Computed values

[WC] BeCdSe2 [No. 115]: unit-cell volume = 88.12 Å³, number of atoms in the cell = 4
[DFT-PBEsol] marcasite-type osmium diphosphide: conventional cell volume (Z = 2) = 87.27 Å³
[optB88-vdW] MgLaAgGa2 [No. 119]: volume of the conventional unit cell = 220.7 Å³, number of atoms in the cell = 10, volume per atom = 22.07 Å³
[PBE+D3(BJ)] ScNbS2Se2 [No. 12]: cell volume V = 265.2 Å³, number of atoms in the cell = 12
[DFT-r2SCAN] ordered InAs0.6P0.4 [No. 44]: unit cell volume = 547.0 Å³, number of atoms in the cell = 20, volume per atom = 27.35 Å³
[DFT-PBEsol] Sc2Y3In3O12 [No. 146]: unit-cell volume (hexagonal axes, 60 atoms) = 778.5 Å³
[r2SCAN+D4] Be2Zn2TeS3 [No. 8]: cell volume = 297.6 Å³, number of formula units Z = 2
[DFT-PBEsol] CrPd4Au [No. 47]: volume of the conventional unit cell (Z = 1) = 87.95 Å³, volume per atom = 14.66 Å³
[DFT (LDA)] cesium tetrafluoroarsenate(III) [No. 5] (remark: doubtful: it relaxed to a cell whose proportions differ from the given one's by over 8%): unit cell volume = 225.9 Å³, number of atoms in the cell = 12
[DFT-PBE] IrAg3 [No. 25]: unit-cell volume = 67.12 Å³, number of atoms in the cell = 4
[DFT-PBEsol] dipotassium diselenide [No. 71]: cell volume = 281.4 Å³, number of atoms in the cell = 8, volume per atom = 35.17 Å³
[DFT (LDA)] GeSi3O8 [P2/m]: unit-cell volume = 97.55 Å³, number of formula units Z = 1
[BEEF-vdW] GaThSbO6 [No. 149]: unit cell volume = 121.0 Å³, number of formula units Z = 1, volume per atom = 13.44 Å³
[r2SCAN+rVV10] PtAl2Br4Cl4 [No. 12]: unit cell volume (22 atoms) = 632.3 Å³
[DFT-PBEsol] hexagonal magnesium diboride: unit cell volume = 28.45 Å³, number of atoms in the cell = 3
[SevenNet-0 (machine-learned potential)] Sc2LaAlO6 [R3]: unit-cell volume (hexagonal axes) = 353.1 Å³, number of atoms in the cell = 30, volume per atom = 11.77 Å³